{"compound": "Si22C18N21H39 glass (at.%, 2.007 g/cm3)", "method": "r2SCAN+rVV10", "remark": "a learned potential made the glass", "hydrostatic pressure [GPa]": -0.2}